orthorhombic B₆Ta₃Ti₂ (Amm2), (001) surface, slab: large by the study of adsorption in BEEF-vdW (on RPBE's structures) -> σ_BEEF-vdW(ΔE_ads(O)) 0.20 eV